DFT results

HSE06+SOC gives hole carriers in rhombohedral potassium hexahydroxyplumbate [R-3] a Seebeck coefficient α for a doping density of 1e+18/cm³ at 600 K of 831 μV/K, a Seebeck coefficient α for a doping density of 1e+19/cm³ at 600 K of 633 μV/K, a Seebeck coefficient α for a doping density of 1e+20/cm³ at 600 K of 434 μV/K and a Seebeck coefficient α for a doping density of 1e+21/cm³ at 600 K of 235 μV/K.

r²SCAN+SOC gives electrons in Sc2TeS2 [Immm] (remark: The undoped crystal's own electrons and holes change the coefficient by 10 μV/K or more up to 10¹⁸ per cm³ at 900 K, and the second set's often at heavier doping and lower temperature too. Those values hang on the gap, and on giving electrons and holes the same relaxation time. r2SCAN usually makes a gap too narrow. HSE06 gives these bands a gap of 1.43 eV) a Seebeck coefficient α for a doping density of 1e+18/cm³ at 600 K of -612 μV/K, a Seebeck coefficient α for a doping density of 1e+19/cm³ at 600 K of -415 μV/K, a Seebeck coefficient α for a doping density of 1e+20/cm³ at 600 K of -228 μV/K and a Seebeck coefficient α for a doping density of 1e+21/cm³ at 600 K of -95 μV/K.